{"formula": "orthorhombic perovskite strontium plumbate", "xc": "r²SCAN", "electron density-of-states effective mass [m_e]": 0.60, "density of states effective mass of holes mdh [m_e]": 2.97, "minimum CB to CB+1 separation ΔE_min around the CBM [eV]": 1.96, "smallest principal value of the conduction-band effective mass tensor [m_e]": 0.48, "heaviest principal electron mass [m_e]": 0.77, "splitting between the spin-up and spin-down conduction band minima [eV]": 0.00}
{"formula": "tricalcium tungstate", "sg": "P2₁/c", "xc": "a calculation of effective masses (r²SCAN on HSE06's structure, without spin-orbit coupling)", "electron density-of-states effective mass [m_e]": 1.34, "density of states effective mass of holes mdh [m_e]": 9.45, "mean hole effective mass mh* [m_e]": 5.89, "minimum CB to CB+1 separation ΔE_min around the CBM [eV]": 0.00, "smallest principal value of the conduction-band effective mass tensor [m_e]": 1.04, "heaviest principal electron mass [m_e]": 1.92}
{"formula": "Cs₂AgNbS₄", "sg": "Fddd", "xc": "r²SCAN+rVV10", "electron density-of-states effective mass [m_e]": 5.26, "density of states effective mass of holes mdh [m_e]": 5.35, "minimum CB to CB+1 separation ΔE_min around the CBM [eV]": 0.00, "smallest principal value of the conduction-band effective mass tensor [m_e]": 2.24, "heaviest principal electron mass [m_e]": 6.27, "splitting between the spin-up and spin-down conduction band minima [eV]": 0.00}
{"formula": "BaY4Si3O13", "sg": "P63", "xc": "r²SCAN", "electron density-of-states effective mass [m_e]": 2.48, "density of states effective mass of holes mdh [m_e]": 9.96, "minimum CB to CB+1 separation ΔE_min around the CBM [eV]": 0.20, "smallest principal value of the conduction-band effective mass tensor [m_e]": 0.88, "heaviest principal electron mass [m_e]": 4.71, "splitting between the spin-up and spin-down conduction band minima [eV]": 0.00}